First-principles data

[DFT (r2SCAN)] Hf3Mo2Pd (Cmmm): C11 = 214 GPa, C12 = 129 GPa, C13 = 128 GPa, C22 = 250 GPa, C23 = 132 GPa, C33 = 245 GPa
[DFT (r2SCAN)] Mg5NiAu4 (P4/mmm, #123): C11 = 112 GPa, C12 = 80.8 GPa, C13 = 86.8 GPa, C33 = 110 GPa, C44 = 59.8 GPa, C66 = 61.5 GPa
[DFT (r2SCAN)] Zr6ZnN (P-1, #2): C11 = 195 GPa, C12 = 68.0 GPa, C13 = 59.9 GPa, C22 = 188 GPa, C23 = 64.9 GPa, C33 = 206 GPa
[r2SCAN+U] Sr2VO(AsO4)2 (Cc): C46 = -3.6 GPa
[r2SCAN+rVV10] C14H12CdN4O5S2 (C2/c, #15): C44 = 7.2 GPa, C55 = 10.1 GPa, C66 = 9.8 GPa, C15 = -11.7 GPa, C25 = -7.0 GPa, C35 = -2.7 GPa
[DFT (r2SCAN)] PtSi3As2 (P1, #1): C44 = 78.8 GPa, C55 = 107 GPa, C66 = 96.4 GPa, C14 = 10.0 GPa, C15 = 1.6 GPa, C16 = -10.3 GPa
[DFT (r2SCAN)] Zr6MnCu (I4/mmm, #139): C11 = 140 GPa, C12 = 69.0 GPa, C13 = 80.8 GPa, C33 = 119 GPa, C44 = 54.5 GPa, C66 = 39.1 GPa
[r2SCAN+U] Fe14O15 (P-1): C24 = 4.6 GPa, C25 = -3.6 GPa, C26 = 6.9 GPa, C34 = 5.8 GPa, C35 = -2.5 GPa, C36 = -3.5 GPa
[r2SCAN+U] BiMg2MnO6 (R3, #146): C11 = 276 GPa, C12 = 109 GPa, C13 = 96.2 GPa, C33 = 229 GPa, C44 = 82.6 GPa, C14 = 3.0 GPa
[DFT (r2SCAN)] Rh3Pt5 (I-4m2, #119): C11 = 324 GPa, C12 = 191 GPa, C13 = 190 GPa, C33 = 332 GPa, C44 = 110 GPa, C66 = 122 GPa
[DFT (r2SCAN)] BaSr5Mg4 (P4/mmm, #123): C11 = 25.8 GPa, C12 = 11.6 GPa, C13 = 12.1 GPa, C33 = 24.7 GPa, C44 = 14.5 GPa, C66 = 14.8 GPa
[r2SCAN+rVV10] C8H12N2O2 (P2_1/c, #14): C11 = 19.3 GPa, C12 = 7.9 GPa, C13 = 8.1 GPa, C22 = 22.2 GPa, C23 = 19.1 GPa, C33 = 24.8 GPa
[DFT (r2SCAN)] Li7CuSi2 (Pnma, #62): C44 = 19.8 GPa, C55 = 8.2 GPa, C66 = 27.5 GPa
[r2SCAN+rVV10] KC4O3SF9 (P-1, #2): C24 = -1.6 GPa, C25 = 1.2 GPa, C26 = -2.6 GPa, C34 = 2.8 GPa, C35 = -0.3 GPa, C36 = 2.4 GPa
[DFT (r2SCAN)] HfZr2Rh2PdAl3 (Amm2): C44 = 67.4 GPa, C55 = 85.8 GPa, C66 = 90.5 GPa
[DFT (r2SCAN)] CaFeIrC2 (Cm, #8): C11 = 160 GPa, C12 = 58.8 GPa, C13 = 44.6 GPa, C22 = 304 GPa, C23 = 140 GPa, C33 = 123 GPa